| Compound | Symmetry | Method | Result |
|---|---|---|---|
| Mg2ZnAl6 | C2/m | HISS | cell volume (18 atoms) 330.6 Å³; volume per atom 18.37 Å³ |
| D022 tantalum trialuminide | I4/mmm | HSE06 hybrid DFT | volume of the conventional unit cell (8 atoms) 125.4 Å³ |
| SbIO<sub>2</sub>F<sub>4</sub> | P-1 | r2SCAN+D4 | unit cell volume (Z = 2) 258.2 Å³; volume per atom 16.14 Å³ |
| ordered Al<sub>0.5</sub>In<sub>0.25</sub>Ga<sub>0.25</sub>P<sub>0.25</sub>Sb<sub>0.75</sub> | Amm2 | HSE06 hybrid DFT | unit cell volume (16 atoms) 452.3 Å³ |
| ordered Sc<sub>0.5</sub>In<sub>0.5</sub>N | R-3m | RPBE | cell volume (hexagonal axes) 150.8 Å³; number of atoms in the cell 12 |
| Ta<sub>3</sub>SeI<sub>7</sub> | P6<sub>3</sub>mc | rev-vdW-DF2 | cell volume V 675.8 Å³; number of formula units Z 2 |
| niobium aluminum nitride (Nb<sub>2</sub>AlN) | P-3m1 | r2SCAN meta-GGA | unit cell volume (4 atoms) 56.56 Å³; volume per atom 14.14 Å³ |
| Sn<sub>3</sub>S<sub>5</sub>Se | R3 | vdW-DF2 | unit cell volume (hexagonal axes) 711.0 Å³; number of atoms in the cell 27 |
| FeCrO4(OH) | P-1 | r2SCAN meta-GGA | unit cell volume (Z = 2) 184.5 Å³ |
| Pt<sub>3</sub>Pd<sub>2</sub>Zn<sub>4</sub> intermetallic | P-3m1 | PET-MAD-S 1.6 (machine-learned potential) | volume of the conventional unit cell (Z = 1) 128.5 Å³ |
| NbMo<sub>5</sub> intermetallic | Cmmm | DFT (PBEsol) | volume of the unit cell (Z = 2) 187.8 Å³ |
| Cs6Li5AlAs2Te2Se2 | Pma2 | r2SCAN+rVV10 | volume of the conventional unit cell (Z = 2) 1089 Å³; volume per atom 30.25 Å³ |